Simulation summary

BaCo₂B₂ (space group I4/mmm), Bᵢ diffusion, path: the easiest by r2SCAN on a learned potential's paths -> migration barrier 0.82 eV
Ca2Ni3Ga9 (space group C2/c) by r2SCAN -> distance between the nearest nickel and gallium atoms 2.52 Å, distance between the nearest calcium and gallium atoms 2.97 Å
HfVSe4 (space group C2/m) by HSE06 -> theoretical E_g 0.00 eV
Y₄RuRh (space group I4₁/amd) by r2SCAN -> electric field gradient V_zz at Ru -0.31 ×10²¹ V/m², Ru-site field-gradient asymmetry parameter 0.00, modulus of the ruthenium nuclear quadrupole coupling e²Qq/h 3.41 MHz, highest-frequency Ru NQR line 1.02 MHz, electric field gradient V_zz at Rh 0.33 ×10²¹ V/m², Rh-site field-gradient asymmetry parameter 0.00
La₃YSe₆ (space group Pnnm) by r2SCAN+rVV10 -> 5d orbital population per La atom (occupied states) 1.8, 4f orbital population per La atom (occupied states) 0.2, occupied La 4f band centre relative to the VBM -1.60 eV, 4d orbital population per Y atom (occupied states) 1.8, 4p orbital population per Se atom (occupied states) 4.7, occupied Se 4p band centre relative to the VBM -2.17 eV
Au₂SnF₈ (space group P-1), (01-1) facet, terminated by F over F and F, from the bulk band edges by HSE06 -> surface electron affinity 6.87 eV
ScCu2Si (space group Cmcm), neutral Cu vacancy, 32-atom cell by PBEsol -> density of states N(E) averaged over approximately E_F ± 0.4 eV 0.461 states/eV per atom
Ti₃VReCoO (space group I4₁md) by r2SCAN (remark: the magnetic order is undecided) -> maximum local magnetic moment 0.60 μ_B, saturation magnetisation μ_0M_s 0.11 T, absolute DOS spin polarization at E_F 9 %, E(lowest non-FM order) − E(FM) 0.3 meV per magnetic atom